At the r2SCAN+D3(BJ) level, a two-dimensional crystal of trigonal InSbSe₃ in P3m1 (1 layer) shows a cleavage energy of 0.33 J/m^2.